{"formula": "tetragonal HfPd12In3", "sg": "P4/mmm", "xc": "r2SCAN", "average interband dielectric loss factor ε″ over the 800–2500 nm band": 32}